Within r2SCAN+rVV10, C14H8CuN6O2 (P-1) is found to have an unsigned quadrupole coupling constant (QCC) of O of 12.4 MHz and a highest O NQR frequency of 3.32 MHz.